DFT results

Task: estimate the r2SCAN+rVV10 result for amorphous Te0.84As0.08Se0.08 (remark: a learned potential made the glass; its conductivities tend to be high).
Answer: Cahill-Pohl minimum thermal conductivity at 300 K 0.23 W/(m K), Cahill-Pohl minimum thermal conductivity at high temperature 0.23 W/(m K), longitudinal speed of sound 2.16 km/s and transverse speed of sound 1.15 km/s

Q: What does r2SCAN+rVV10 give for amorphous Si78C22 at 2.515 g/cm³ (remark: a learned potential made the glass)?
A: The Cahill-Pohl minimum thermal conductivity at 300 K is 1.2 W/(m K), the Cahill-Pohl minimum thermal conductivity at high temperature is 1.6 W/(m K), the longitudinal speed of sound is 8.24 km/s and the transverse speed of sound is 5.00 km/s.